Calculated properties

tetragonal indium monotelluride by r²SCAN → cell volume 533.4 Å³, number of atoms in the cell 16, volume per atom 33.34 Å³